Computed values

Mg2ZnIn in Cmmm, orthorhombic
functional: DFT (r2SCAN)
cell volume: 161.8 Å³
number of formula units Z: 2

Cu3Au-type VPt3
functional: DFT (r2SCAN)
conventional cell volume (Z = 1): 59.42 Å³

HfPdZn4 in P4/mmm, tetragonal
functional: DFT (r2SCAN)
unit cell volume: 91.08 Å³
number of formula units Z: 1
volume per atom: 15.18 Å³

NaBeSb in P6_3/mmc, hexagonal
functional: DFT (r2SCAN)
volume of the unit cell: 138.9 Å³
number of formula units Z: 2
volume per atom: 23.15 Å³

Na2BeH4 in Fddd, orthorhombic
functional: r2SCAN+D3
volume of the conventional unit cell (56 atoms): 601.4 Å³
volume per atom: 10.74 Å³

K2Ag2SnTe4 in Fmm2, orthorhombic
functional: r2SCAN+rVV10
unit-cell volume (Z = 4): 1138 Å³

ZrO2 in Pnma
functional: DFT (r2SCAN)
volume of the conventional unit cell (Z = 4): 172.6 Å³

C10H10Br4N2Pt in C2/m, monoclinic
functional: PET-MAD-S 1.6+D3(BJ) (machine-learned potential)
cell volume (54 atoms): 667.0 Å³

CdZn3SeTe3 in R3m
functional: BEEF-vdW
unit cell volume (hexagonal axes): 726.8 Å³
number of atoms in the cell: 24

C10H11NO2S in P-1, triclinic
functional: r2SCAN+rVV10
conventional cell volume (50 atoms): 471.0 Å³

TiZn2Sb in P4/mmm, tetragonal
functional: DFT (r2SCAN)
unit-cell volume (4 atoms): 68.20 Å³

InGe2TaO6 in Fm-3m, cubic
functional: DFT (LDA)
cell volume V: 514.5 Å³
number of atoms in the cell: 40